DFT results

r2SCAN run on CuIn2Se3Cl (P1) finished: a-axis length = 5.705 Å, cell length b = 5.902 Å, lattice parameter c = 7.024 Å
r2SCAN run on PrAgAl2 (R-3m) finished: g(EF) = 0.55 per eV per atom
HSE06 run on GaAl3SbAs3 (P3m1), -1.2% biaxial strain in the (0001) plane finished: calculated direct band gap = 0.789 eV, E(ε) − E(0) = 3.559 meV atom⁻¹, average in-plane stress (σxx + σyy)/2 (tensile > 0) = -2.045 GPa
HSE06 + spin-orbit coupling run on wurtzite gallium arsenide, holes finished: peak τ-scaled power factor σS²/τ at 300 K under the constraint abs(S) ≥ 100 μV K⁻¹ = 3.7 ×10¹⁰ W/(m K² s), peak τ-scaled power factor σS²/τ at 600 K under the constraint abs(S) ≥ 100 μV K⁻¹ = 12 ×10¹⁰ W/(m K² s), peak τ-scaled power factor σS²/τ at 900 K under the constraint abs(S) ≥ 100 μV K⁻¹ = 29 ×10¹⁰ W/(m K² s)
PBEsol run on orthorhombic perovskite SZO (Pnma), +1% biaxial strain in the (001) plane finished: calculated direct band gap = 3.731 eV
r2SCAN run on CaMgZn4Al4Ge4 (P-3m1) finished: smallest principal value of the phonon-limited resistivity tensor at 300 K = 8.95 uOhm cm, resistivity anisotropy ρ_max/ρ_min = 27.92, electrical resistivity due to phonon scattering at 77 K, calculated with Ziman's formula and the r2SCAN functional = 2.02 uOhm cm, r2SCAN phonon-limited TCR at 300 K = 0.369 % per K, electron transport lifetime τtr at 300 K (Drude model, r2SCAN) = 29.7 fs, r2SCAN plasma frequency = 3.54 eV
r2SCAN run on LaCo2 (P6/mmm) finished: bare intraband plasma frequency ħω_p = 2.22 eV, lowest bare plasma energy over all polarisations = 1.21 eV, ħω of the lowest plasmon = 11.29 eV, solar absorptance αs (opaque) = 43 %, fraction of daylight transmitted by a 10-nm-thick film = 15 %, width of the energy range where the principal components of Re ε differ in sign = 0.00 eV
r2SCAN run on NiGaCr4Se8 (F-43m), at 600 K finished: third- to second-order force ratio F3/F2 in percent at classical thermal displacements = 26, percent of heat-carrying phonon scattering due to four-phonon processes = 12, percent of lattice heat conduction due to interband phonon tunneling = 5